Calculated properties

Compound  Symmetry  Functional  Cell volume V [Å³]  Number of atoms in the cell
RaMn2O3  Immm  r²SCAN+U  177.6  12